First-principles data

Ag2Au3Sn2 (P-1) was studied in DFT-r2SCAN, where its resistivity times mean free path along worst axis equals 16.4 ×10⁻¹⁶ Ω m².
Within r²SCAN+rVV10, YNi2(111) on a trigonal La2O3(0001) substrate (remark: this method failed a lab check: work of separation) is found to have a work of separation of 1.60 J/m².
the cesium rubidium gold fluoride CsRbAuF6 (Cm, no. 8) ((010)-plane biaxial strain: +3%) was studied in DFT-PBEsol, where its calculated band gap equals 0.00 eV.
SnGeHfO6 (P312, no. 149) was studied in SOGGA11, where its shear modulus (Hill average) equals 97.10 GPa, its Young's modulus (Hill average) equals 247.1 GPa, its elastic constant C11 equals 343.1 GPa, its elastic constant C12 equals 145.5 GPa and its elastic constant C13 equals 112.4 GPa.
the yttrium gallium sulfide Y3GaS (P21/m, no. 11) was studied in r²SCAN+rVV10, where its resistivity times mean free path along worst axis equals 71.7 ×10⁻¹⁶ Ω m².
Within DFT-PBEsol, NaLiZnPbSe4 (Pc, no. 7) is found to have a lowest optical phonon at the zone centre (negative if imaginary) of 31.11 cm⁻¹.
amorphous Si82Y18 oxide was studied in r²SCAN+rVV10 (remark: a learned potential made the glass), where its density equals 2.80 g/cm³.
Within DFT-r2SCAN, SrLa2Zn intermetallic (P4mm, no. 99) is found to have a net moment of 0.00 μB/atom.
Within r²SCAN+rVV10 shifted to the HSE06 gap, the potassium silver bromide K4AgBr5 (I4, no. 79) is found to have a refractive index at 589 nm (across c) of 1.73 and a refractive index at 589 nm (along c) of 1.72.
Within r²SCAN+U+rVV10, the mercury vanadium bromide Hg2V3Br8 (C2/m, no. 12) is found to have a net moment of 0.54 μB/atom.
Within DFT-HSE06, cobalt monoboride (P63/mmc, no. 194) (using the IrB cell parameters) is found to have a calculated band gap of 0.00 eV. Experiment gives unstrained CoB (Pnma) a band gap of 0 eV (a metal, no gap).
ordered Cs0.5Rb0.5BiF4 (C2, no. 5) was studied in SevenNet-l3i5+D3(BJ) (machine-learned potential) (remark: without LO-TO splitting), where its top optical phonon equals 426 cm-1.
Within r²SCAN+U, the potassium manganese molybdenum oxide K4MnMo4O15 (P-3, no. 147) is found to have an elastic constant (C11) of 81.1 GPa, an elastic constant (C12) of 36.3 GPa, an elastic constant (C13) of 25.0 GPa, an elastic constant (C33) of 51.7 GPa, an elastic constant (C44) of 15.6 GPa and an elastic constant (C14) of -1.5 GPa.
Within DFT-PBEsol, RuWCo2 (Pmm2) (3 + 3 superlattice) is found to have a net moment of 0.08 μB/atom.
A neutral Va_La center in LaY4 intermetallic (R-3m, no. 166) (35-atom host supercell) was studied in DFT-PBEsol, where its density of states within about 0.4 eV of the Fermi level equals 1.544 states/eV per atom.
B31 rhodium silicide was studied in DFT-r2SCAN, where its reflectance (450 nm) equals 50 %, its reflectance (550 nm) equals 44 %, its reflectance (633 nm) equals 42 % and its reflectance (650 nm) equals 42 %.